First-principles data

Calculations on trigonal Co2PbGe2 in P-3m1 with PBEsol+DMFT yield a Sommerfeld coefficient γ of 16.380 mJ/(mol K²).
With r²SCAN, we obtain for tetragonal La2Pd4Ge3Bi in P-4m2 an energy above the ground-state hull of 62 meV/atom, an E_coh of 4.62 eV per atom, a total density of states (TDOS) at E_F of 0.57 per eV per atom, an unrenormalised electronic heat capacity coefficient of 13.5 mJ/(mol K²), a ρ of 9.01 g/cm³ and a formation energy with SOC of -0.789 eV per atom.
With r²SCAN, we obtain for orthorhombic Ba2Zn5Ge3 in Ibam an energy above the ground-state hull of 16 meV/atom, an E_coh of 2.72 eV per atom, a total density of states (TDOS) at E_F of 0.30 per eV per atom, an unrenormalised electronic heat capacity coefficient of 7.1 mJ/(mol K²) and a ρ of 6.32 g/cm³.
With PBEsol+DMFT, we obtain for tetragonal YFe2P2 in I4/mmm a Sommerfeld coefficient γ of 6.890 mJ/(mol K²).
With r²SCAN, we obtain for orthorhombic Y6Zn5In in Immm an energy above the ground-state hull of 13 meV/atom, an E_coh of 3.30 eV per atom, a total density of states (TDOS) at E_F of 0.83 per eV per atom, an unrenormalised electronic heat capacity coefficient of 23.6 mJ/(mol K²) and a ρ of 5.78 g/cm³.
Calculations on orthorhombic LiNpHfS4 in Imma with r²SCAN yield an energy above the ground-state hull of 35 meV/atom, an E_coh of 5.32 eV per atom, a total density of states (TDOS) at E_F of 0.04 per eV per atom, an unrenormalised electronic heat capacity coefficient of 0.63 mJ/(mol K²), a ρ of 5.45 g/cm³ and a formation energy with SOC of -1.849 eV per atom.
With r²SCAN, we obtain for tetragonal Pa2SbN2 in I4/mmm an energy above the ground-state hull of 0.0 meV/atom, an E_coh of 6.70 eV per atom, a total density of states (TDOS) at E_F of 0.21 per eV per atom, an unrenormalised electronic heat capacity coefficient of 2.50 mJ/(mol K²), a ρ of 10.68 g/cm³ and a formation energy with SOC of -1.750 eV per atom.
With PBEsol+DMFT, we obtain for orthorhombic Mg2NiGa3 in Pmm2 (same cell size and shape as Mg2PdGa3) a Sommerfeld coefficient γ of 7.410 mJ/(mol K²).
With r2SCAN+rVV10, we obtain for hexagonal W3MoTe6Se2 in P-6m2 a heat capacity C_v at 50 K of 92 J/(mol K), a heat capacity C_v at 100 K of 197 J/(mol K), a heat capacity C_v at 200 K of 266 J/(mol K), a heat capacity C_v at 298 K of 283 J/(mol K), a heat capacity C_v at 600 K of 295 J/(mol K) and a heat capacity C_v at 1000 K of 298 J/(mol K).
Calculations on Sc2GaAl5 in P4/mmm (element: Ga) with r2SCAN, harmonic, at constant volume yield a harmonic phonon specific heat C_ph at 298 K using the r2SCAN functional of 178.4 J/(mol K).
With r2SCAN+rVV10, we obtain for NiCo5Te12 in C2/m an energy above the ground-state hull of 25 meV/atom, an E_coh of 3.51 eV per atom, a total density of states (TDOS) at E_F of 0.40 per eV per atom, an unrenormalised electronic heat capacity coefficient of 16.9 mJ/(mol K²), a ρ of 7.53 g/cm³ and a formation energy with SOC of -0.177 eV per atom.
Calculations on tetragonal Sr2PtCu3Sb4 in P-4m2 with r²SCAN yield an energy above the ground-state hull of 99 meV/atom, an E_coh of 3.67 eV per atom, a total density of states (TDOS) at E_F of 0.37 per eV per atom, an unrenormalised electronic heat capacity coefficient of 8.6 mJ/(mol K²), a ρ of 7.68 g/cm³ and a formation energy with SOC of -0.551 eV per atom.
Calculations on monoclinic BaAu2NbS4 in Cm with PET-OMat, harmonic, at constant volume, on a structure that the potential relaxed and DFT didn't yield a lattice specific heat C_v at 298 K (harmonic phonons, ML potential) of 183.2 J/(mol K).
Calculations on tetragonal HfZrCu2Ge4 in P4mm with r²SCAN yield an energy above the ground-state hull of 0.0 meV/atom, an E_coh of 4.88 eV per atom, a total density of states (TDOS) at E_F of 0.39 per eV per atom, an unrenormalised electronic heat capacity coefficient of 7.44 mJ/(mol K²), a ρ of 8.74 g/cm³ and a formation energy with SOC of -0.461 eV per atom.
With PBEsol+DMFT, we obtain for a (010) film of ReFeP (≈8 Å thick, Fe → Ru substitution at the outermost Fe sites) a Sommerfeld coefficient γ of 7.710 mJ/(mol K²).
Calculations on tetragonal ZrWCoSi2 in I-4m2 ((110)-plane biaxial strain: -3%) with PBEsol+DMFT yield a Sommerfeld coefficient γ of 19.380 mJ/(mol K²).